DFT results

Task: estimate the r²SCAN+rVV10 result for C5H11F3N2 [P-1].
Answer: bulk/shear modulus ratio 2.98, P-wave velocity VP 3.81 km/s, shear sound velocity 1.84 km/s, average elastic wave velocity vm 2.06 km/s, ΘD 304 K and theoretical minimum κL 1.0 W/m·K

Task: estimate the DFT-r2SCAN result for Ag4OF2 [C2/m] (remark: metallic, and in good metals electrons carry most of the heat).
Answer: bulk/shear modulus ratio 4.34, P-wave velocity VP 3.65 km/s, shear sound velocity 1.53 km/s, average elastic wave velocity vm 1.73 km/s, ΘD 212 K and theoretical minimum κL 0.63 W/m·K

Task: estimate the DFT-r2SCAN result for CaCu2F8 [I422].
Answer: bulk/shear modulus ratio 5.96, P-wave velocity VP 3.61 km/s, shear sound velocity 1.34 km/s, average elastic wave velocity vm 1.52 km/s, ΘD 191 K and theoretical minimum κL 0.63 W/m·K

Q: What does DFT-r2SCAN give for ZrVRh6 [P4/mmm] (remark: metallic, and in good metals electrons carry most of the heat)?
A: The bulk/shear modulus ratio is 1.81, the P-wave velocity VP is 6.28 km/s, the shear sound velocity is 3.54 km/s, the average elastic wave velocity vm is 3.94 km/s, the ΘD is 483 K and the theoretical minimum κL is 1.3 W/m·K.